* CoRh (#129): PBEsol total magnetic moment per atom 0.85 Bohr magnetons per atom
* 3R-niobium(IV) selenide: r2SCAN+rVV10 DOS at the Fermi level 0.36 per eV per atom
* Sc<sub>2</sub>Pd<sub>3</sub>Au<sub>4</sub> (#12): r2SCAN computed E<sub>g</sub> 0.00 eV
* RbTlCu2Cl4 (I222): r2SCAN+rVV10 effective electron mass in the c direction 2.2 m0, electron effective mass along the a axis 3.0 m0, electron effective mass along the b axis 3.2 m0